Formula & Space group & Method & Theoretical E$_{g}$^dir [eV] & Theoretical band gap in the presence of spin-orbit coupling [eV] \\
\hline
SrAg2SiF8 & P2/m & hybrid DFT (HSE06) & 4.08 & 4.04 \\